Simulation summary

GeSbCl (P2/m) by r2SCAN+rVV10 -> mean electron effective mass 0.29 electron masses
RbFeSeS (C2/m) by r2SCAN+rVV10 -> field gradient Vzz (Se) -12.1 ×10²¹ V/m², field gradient's asymmetry (Se) 0.56, field gradient Vzz (S) -4.75 ×10²¹ V/m², field gradient's asymmetry (S) 0.11, quadrupole coupling size (S) 7.97 MHz, highest NQR line (S) 3.99 MHz
W3Al (Pm-3n) by r2SCAN meta-GGA -> permittivity at 633 nm (ε1) 9.4, permittivity at 633 nm (ε2) 27
Ca2Au4AlSi3 (P-4m2) by r2SCAN meta-GGA -> shear modulus 38.6 GPa, Young's modulus 103 GPa, Poisson ratio 0.33, density 8.54 g/cm³, hydrostatic bulk modulus 102 GPa, universal anisotropy index 0.22
CaZrSi2O7 (C2), La substituting for Ca by r2SCAN with HSE06 band edges (remark: further charges may be stable) -> emission width at 300 K (hole capture at charge 0) 0.76 eV
BaLaMg2 (Pmm2) by r2SCAN meta-GGA -> quadrupole coupling size (La) 8.33 MHz, highest NQR line (La) 1.73 MHz
tetragonal CaO2(001)/cubic PbS(100) stack by r2SCAN+rVV10 with HSE06 band edges -> valence offset (film less substrate) -2.31 eV
Ge2Sb2Te5 (GST) (P3m1) by r2SCAN+D4 -> density 6.19 g/cm³, energy above competing phases 22 meV/atom [experiment: Ge2Sb2Te5 (trigonal, P-3m1): density = 6.441 g/cm³ (X-ray density)]
monoclinic ZrO2 (P21/c), interstitial Mo by r2SCAN with HSE06 band edges (remark: further charges may be stable) -> unpaired electrons (charge +6) 0.00, unpaired electrons (charge +5) 1, unpaired electrons (charge +3) 1, unpaired electrons (charge +1) 1, unpaired electrons (charge 0) 0.00
Gd2CF2 (P-3m1) by HSE06 hybrid DFT -> theoretical least direct gap 1.87 eV
ZnSnSbP (Cc), (1 1 0)-oriented surface by r2SCAN meta-GGA (remark: may be polar) -> surface energy 0.62 J/m²
Sr2MnS2F2 (P-4m2) by r2SCAN shifted to the HSE06 gap -> onset of direct absorption at 1 per μm 4.00 eV, theoretical onset above band gap 0.16 eV, onset of direct absorption at 10 per μm 4.10 eV, direct absorption at 589 nm 0.00 per μm, efficiency of an ideal solar cell 0.5 μm thick by direct absorption 0.0 %